Formula & Space group & Functional & Remark & Magnetic moment [μB per atom] \\
\hline
Li2OsSi & R-3m & r2SCAN meta-GGA & - & 0.00 \\
VReGe$_{2}$As$_{2}$ & P2$_{1}$/m, No. 11 & r2SCAN meta-GGA & - & 0.00 \\
Ba$_{3}$Nb$_{2}$Mo$_{2}$O$_{13}$ & I4/mmm, No. 139 & r2SCAN meta-GGA & - & 0.02 \\
PbTeO$_{3}$ & R3m, No. 160 & r2SCAN meta-GGA & - & 0.00 \\
skutterudite CoSb$_{3}$ & - & DFT (PBE) & - & 0.00 \\
CaAg$_{6}$O$_{8}$ & Fm-3m, No. 225 & r2SCAN meta-GGA & - & 0.00 \\
NpPt$_{2}$Ge$_{2}$ & P2$_{1}$/c, No. 14 & DFT (PBEsol) & - & 0.00 \\
As2S3 & P4132 & r2SCAN meta-GGA & - & 0.00 \\
CaBrCl & Pmn2$_{1}$, No. 31 & r2SCAN meta-GGA & - & 0.00 \\
Ba2Cr2N5 & C2/c & r2SCAN meta-GGA & the magnetic order is undecided & 0.00 \\
ScNbO$_{2}$F$_{4}$ & Amm2, No. 38 & r²SCAN+rVV10 & - & 0.00 \\
LiZnMn$_{2}$Se$_{4}$ & I-4, No. 82 & DFT (PBE) & - & 0.00 \\
SbTeI & P3m1, No. 156 & r2SCAN meta-GGA & - & 0.00 \\
K2Mg2BiSb & P4mm & DFT (PBE) & - & 0.00 \\
ordered Sr$_{0.5}$Ca$_{0.5}$HfO$_{3}$ & Pmn2$_{1}$, No. 31 & r2SCAN meta-GGA & - & 0.00 \\
SCl$_{4}$ & P-1, No. 2 & r²SCAN+D4 & - & 0.00 \\
FeNi3B2 & Fmm2 & r2SCAN meta-GGA & - & 0.51 \\
Ca2WC2 & Pnma & r2SCAN meta-GGA & - & 0.00 \\
Hf(SCN)2S & C2/m & r²SCAN+rVV10 & - & 0.00 \\
Mg2CrH8 & I-42m & DFT (PBEsol) & - & 0.00 \\
SrGaO(BO$_{3}$) & R3, No. 146 & HSE06 hybrid DFT & - & 0.00 \\
Na$_{2}$PtAg$_{3}$ & R-3m, No. 166 & r2SCAN meta-GGA & - & 0.00 \\
BPO$_{4}$ & Pc, No. 7 & r2SCAN meta-GGA & - & 0.00 \\
AlZrTaO$_{6}$ & Fdd2, No. 43 & DFT (PBE) & - & 0.00 \\